Calculated properties

ZrTi2 [P6/mmm, no. 191] | r2SCAN | cell volume V (Z = 1) 58.95 Å³
Li4H16PN3C4O12 [P1, no. 1] | HSE06+D3 | cell volume V (40 atoms) 352.5 Å³
1T-NbTe2 [P-3m1] | HSE06+D3(BJ) | cell volume V 72.19 Å³ | number of formula units Z 1
zinc tin trioxide (ZnSnO3) [Pnma, no. 62] | PBE | cell volume V 230.2 Å³ | number of atoms in the cell 20
CsCl-type TaRu | r2SCAN | cell volume V 31.51 Å³ | number of formula units Z 1
BaMg2Si2 [I4/mmm, no. 139] | r2SCAN | cell volume V (Z = 2) 237.8 Å³
CaSnZn2O4 [P2/m, no. 10] | r2SCAN | cell volume V 98.56 Å³ | number of formula units Z 1 | volume per atom 12.32 Å³
ScRhZn2Cd2 [Imm2, no. 44] | HSE06 | cell volume V (Z = 2) 204.5 Å³
InScAlN3 [P3m1, no. 156] | PET-MAD-S 1.6 (machine-learned potential) | cell volume V (Z = 1) 64.16 Å³
Rb3BiS4 [I-43m, no. 217] | r2SCAN | cell volume V 530.7 Å³ | number of formula units Z 2 | volume per atom 33.17 Å³
Li24Zr15N28 [P3, no. 143] | r²SCANh | cell volume V 706.9 Å³ | number of formula units Z 1 | volume per atom 10.55 Å³
La2MgSnTe6 [P63/mmc, no. 194] | r²SCAN+rVV10 | cell volume V (20 atoms) 718.6 Å³
TaNbSi [Fmmm, no. 69] | r2SCAN | cell volume V (24 atoms) 387.7 Å³
Sc6IrRuPt4 [C2/m, no. 12] | PBEsol | cell volume V 404.7 Å³ | number of formula units Z 2
BaCu2O2 [I41/amd] | PET-OMAD-S (machine-learned potential) | cell volume V (20 atoms) 322.8 Å³ | volume per atom 16.14 Å³
In4PAsSb2 [Amm2, no. 38] | OFR2 | cell volume V 486.5 Å³ | number of atoms in the cell 16
Fe8AuAl [P4/mmm, no. 123] | r2SCAN | cell volume V (40 atoms) 502.8 Å³
MgGaAlO4 [Imma, no. 74] | MACE-MPA-0 (machine-learned potential) | cell volume V 286.3 Å³ | number of formula units Z 4
MgCd2HgTe4 [P3m1, no. 156] | HSE06 | cell volume V 279.7 Å³ | number of atoms in the cell 8 | volume per atom 34.96 Å³
AgAu3Sc4O8 [R-3m] | PBEsol | cell volume V (hexagonal axes, 48 atoms) 649.4 Å³
Fe4Co3Pt2 [Imm2, no. 44] | PBEsol | cell volume V 216.8 Å³ | number of atoms in the cell 18 | volume per atom 12.05 Å³
BaAu2GaSi [P4/nmm, no. 129] | r2SCAN | cell volume V 219.1 Å³ | number of atoms in the cell 10 | volume per atom 21.91 Å³
ceria (CeO2) [Fm-3m] | optB88-vdW | cell volume V 167.0 Å³ | number of atoms in the cell 12 | volume per atom 13.92 Å³
W5Mo3 [Pm, no. 6] | MACE-MPA-0 (machine-learned potential) | cell volume V 128.7 Å³ | number of formula units Z 1 | volume per atom 16.09 Å³
YPd2Si2 [I4/mmm] | PBEsol | cell volume V 166.3 Å³ | number of atoms in the cell 10
Ga4TeSeS2 [Ama2] | MACE-MPA-0 (machine-learned potential) | cell volume V 786.4 Å³ | number of formula units Z 4
Cu5In [P-6m2, no. 187] | PBEsol | cell volume V 80.02 Å³ | number of formula units Z 1
Ag2CuAl [P2/m, no. 10] | PBEsol | cell volume V 59.97 Å³ | number of formula units Z 1
MgCrVO4 [Imma, no. 74] | r2SCAN | cell volume V (Z = 4) 292.6 Å³
In3Ga3SSe5 [Cm, no. 8] | rVV10 | cell volume V (24 atoms) 665.1 Å³
ZrCo2Cu [P4/mmm, no. 123] | r2SCAN | cell volume V (4 atoms) 52.20 Å³ | volume per atom 13.05 Å³
Fe3Co2Ir3 [R-3m, no. 166] | r2SCAN | cell volume V (hexagonal axes) 313.2 Å³ | number of atoms in the cell 24 | volume per atom 13.05 Å³